DFT results

Compound; Space group; Theory; Result
ZrTaV4; Cm; PET-OMAD-S (machine-learned potential); unit cell volume (Z = 8) 731.7 Å³
Pu2O2S; P-3m1; MACE-MPA-0 (machine-learned potential); "unit cell volume 86.75 Å³; number of atoms in the cell 5; volume per atom 17.35 Å³"
HfZr3C2N2; Pmmm; GGA-PBEsol; "unit cell volume 97.14 Å³; number of atoms in the cell 8; volume per atom 12.14 Å³"
Li3AgSr4As4; I-42m; DFT-LDA; unit cell volume (24 atoms) 534.3 Å³
GdYO2F2; C2/m; r²SCAN; "unit cell volume 323.2 Å³; number of atoms in the cell 24"
Ir2Cu2Al3; I4mm; r²SCAN; unit cell volume (Z = 2) 183.1 Å³
ScMgPt2; Fm-3m; r²SCAN; unit cell volume (Z = 4) 266.4 Å³
Ni2Ag2Zn; I4/mmm; optB86b-vdW; unit cell volume (Z = 2) 136.4 Å³
In5P3As2; I-4m2; DFT-LDA; "unit cell volume 519.2 Å³; number of formula units Z 2"
BaSn2O3; Imma; optPBE-vdW; "unit cell volume (24 atoms) 535.3 Å³; volume per atom 22.31 Å³"
ScGe2InSeS4; Cm; MACE-MPA-0 (machine-learned potential); unit cell volume (Z = 2) 412.4 Å³
NiPt2Au9; C2/m; DFT-LDA; "unit cell volume 381.4 Å³; number of atoms in the cell 24; volume per atom 15.89 Å³"